Simulation summary

* ZrK₂ClI₃Br₂ [Cm]: r2SCAN (remark: doubtful) reciprocal of the direction-averaged inverse hole effective mass 1.240 m₀
* ordered In₀.₅Al₀.₅Te [Cm]: r2SCAN (remark: doubtful) reciprocal of the direction-averaged inverse hole effective mass 0.526 m₀
* Mg3ZnSeTe3 [Pm]: PBEsol reciprocal of the direction-averaged inverse hole effective mass 0.364 m₀
* HfWO5 [Amm2]: r2SCAN (remark: doubtful: the gap is so narrow that the bands may be inverted) reciprocal of the direction-averaged inverse hole effective mass 2.843 m₀
* SnPbTeSe [Cm]: r2SCAN+rVV10 reciprocal of the direction-averaged inverse hole effective mass 0.205 m₀
* ordered Cd₀.₂₅Mg₀.₇₅Te [Pmm2]: r2SCAN reciprocal of the direction-averaged inverse hole effective mass 0.408 m₀, median energy of optical excitations 5.285 eV
* Hg₂PdCs₂Cl₈ [C2/m]: HSE06 (remark: doubtful) reciprocal of the direction-averaged inverse hole effective mass 5.224 m₀
* Pb₄MgSSe₄ [I4/m]: r2SCAN reciprocal of the direction-averaged inverse hole effective mass 0.225 m₀